Simulation summary

DFT (r2SCAN) gives Ca2 La1 Sc1 [P4mm, no. 99] an energy above the convex hull of 94 meV/atom, an E_coh of 2.94 eV atom⁻¹, a density of states at the Fermi energy of 0.87 per eV per atom, an unenhanced Sommerfeld coefficient γ of 8.20 mJ/(mol K²) and a ρ_calc of 2.98 g/cc.

DFT (r2SCAN) predicts that Ba1 Ca1 Pd2 Zn2 [P-3m1, no. 164] has an energy above the convex hull of 21 meV/atom, an E_coh of 3.12 eV atom⁻¹, a density of states at the Fermi energy of 0.37 per eV per atom, an unenhanced Sommerfeld coefficient γ of 5.28 mJ/(mol K²) and a ρ_calc of 6.12 g/cc.

DFT (r2SCAN) gives Ga3 Ir3 Ni1 [Cmmm, no. 65] an energy above the convex hull of 81 meV/atom, an E_coh of 5.25 eV atom⁻¹, a density of states at the Fermi energy of 0.46 per eV per atom, an unenhanced Sommerfeld coefficient γ of 7.63 mJ/(mol K²), a ρ_calc of 13.83 g/cc and a ΔHf (incl. SOC) of -0.293 eV atom⁻¹.

DFT (r2SCAN) predicts that Y2PtGa3 [Cm] has an energy above the convex hull of 26 meV/atom, an E_coh of 4.70 eV atom⁻¹, a density of states at the Fermi energy of 0.39 per eV per atom, an unenhanced Sommerfeld coefficient γ of 5.46 mJ/(mol K²), a ρ_calc of 8.12 g/cc and a ΔHf (incl. SOC) of -0.958 eV atom⁻¹.

DFT (r2SCAN) predicts that Ir1 Mo2 Ti3 [Cmmm, no. 65] has an energy above the convex hull of 49 meV/atom, an E_coh of 5.86 eV atom⁻¹, a density of states at the Fermi energy of 0.84 per eV per atom, an unenhanced Sommerfeld coefficient γ of 11.88 mJ/(mol K²), a ρ_calc of 9.55 g/cc and a ΔHf (incl. SOC) of -0.449 eV atom⁻¹.

r2SCAN+rVV10 predicts that BaAt3 [P21/m] has an energy above the convex hull of 4 meV/atom, a density of states at the Fermi energy of 0.12 per eV per atom, an unenhanced Sommerfeld coefficient γ of 1.08 mJ/(mol K²), a ρ_calc of 6.84 g/cc and a ΔHf (incl. SOC) of -1.259 eV atom⁻¹.

r2SCAN+U gives Magnéli phase V5O9 [P-1] an energy above the convex hull of 1 meV/atom, a density of states at the Fermi energy of 0.12 per eV per atom, an unenhanced Sommerfeld coefficient γ of 3.9 mJ/(mol K²) and a ρ_calc of 4.67 g/cc.

DFT (r2SCAN) gives Co4 Ga1 Mn3 [I4/mmm, no. 139] an energy above the convex hull of 46 meV/atom, an E_coh of 4.09 eV atom⁻¹, a density of states at the Fermi energy of 0.62 per eV per atom, an unenhanced Sommerfeld coefficient γ of 11.76 mJ/(mol K²) and a ρ_calc of 8.54 g/cc.

r2SCAN+U gives Ce2 F12 Fr5 [C2/m, no. 12] an energy above the convex hull of 5 meV/atom, a density of states at the Fermi energy of 0.53 per eV per atom, an unenhanced Sommerfeld coefficient γ of 23.8 mJ/(mol K²), a ρ_calc of 6.18 g/cc and an electronic density of states N(EF) with SO coupling of 0.53 per eV per atom.

DFT (r2SCAN) predicts that Ga2 Rh3 Zn1 [P4/mmm, no. 123] has an energy above the convex hull of 16 meV/atom, an E_coh of 4.61 eV atom⁻¹, a density of states at the Fermi energy of 0.22 per eV per atom, an unenhanced Sommerfeld coefficient γ of 3.06 mJ/(mol K²) and a ρ_calc of 10.6 g/cc.

r2SCAN+U+rVV10 predicts that Br8 Co2 Cs1 Pb1 [R-3, no. 148] has an energy above the convex hull of 85 meV/atom, a density of states at the Fermi energy of 0.59 per eV per atom, an unenhanced Sommerfeld coefficient γ of 16.6 mJ/(mol K²), a ρ_calc of 4.70 g/cc and a ΔHf (incl. SOC) of -0.866 eV atom⁻¹.

DFT (r2SCAN) gives Ti2V5W5 [P3m1] an energy above the convex hull of 29 meV/atom, an E_coh of 6.09 eV atom⁻¹, a density of states at the Fermi energy of 0.82 per eV per atom, an unenhanced Sommerfeld coefficient γ of 23.0 mJ/(mol K²), a ρ_calc of 11.74 g/cc and a ΔHf (incl. SOC) of -0.029 eV atom⁻¹.

DFT (r2SCAN) gives Ag1 Au2 Mg3 [P4/mmm, no. 123] an energy above the convex hull of 11 meV/atom, an E_coh of 2.96 eV atom⁻¹, a density of states at the Fermi energy of 0.28 per eV per atom, an unenhanced Sommerfeld coefficient γ of 3.90 mJ/(mol K²), a ρ_calc of 9.01 g/cc and a ΔHf (incl. SOC) of -0.488 eV atom⁻¹.

DFT (r2SCAN) predicts that As1 H1 Pa1 Ru1 [P4/nmm, no. 129] has an energy above the convex hull of 0.0 meV/atom, an E_coh of 5.21 eV atom⁻¹, a density of states at the Fermi energy of 0.63 per eV per atom, an unenhanced Sommerfeld coefficient γ of 5.92 mJ/(mol K²), a ρ_calc of 11.64 g/cc and a ΔHf (incl. SOC) of -0.758 eV atom⁻¹.

DFT (r2SCAN) predicts that MgVSn4 [I4/mcm] has an energy above the convex hull of 85 meV/atom, an E_coh of 3.26 eV atom⁻¹, a density of states at the Fermi energy of 0.39 per eV per atom, an unenhanced Sommerfeld coefficient γ of 5.58 mJ/(mol K²), a ρ_calc of 6.60 g/cc and a ΔHf (incl. SOC) of -0.022 eV atom⁻¹.

DFT (r2SCAN) predicts that Bi1 Rh4 Sn3 [Pm, no. 6] has an energy above the convex hull of 2 meV/atom, an E_coh of 4.65 eV atom⁻¹, a density of states at the Fermi energy of 0.43 per eV per atom, an unenhanced Sommerfeld coefficient γ of 8.16 mJ/(mol K²), a ρ_calc of 10.57 g/cc and a ΔHf (incl. SOC) of -0.395 eV atom⁻¹.